Calculated properties

Crystal & Space group & Functional & Electronic heat capacity coefficient γ [mJ/(mol K²)] \\
\hline
cubic LiCo2Si & Fm-3m & PBEsol+DMFT & 4.736 \\
tetragonal Sc2PdZn & P4/mmm & PBEsol+DMFT & 5.988 \\